First-principles data

compound	theory	remark	electron barrier [eV]	hole barrier [eV]
orthorhombic MoP2(010)/orthorhombic InGaN2(100) [wurtzite (11-20)] interface	r²SCAN+rVV10 with HSE06 band edges	this method failed a lab check: a barrier's change between two metals on one substrate	-0.19	1.79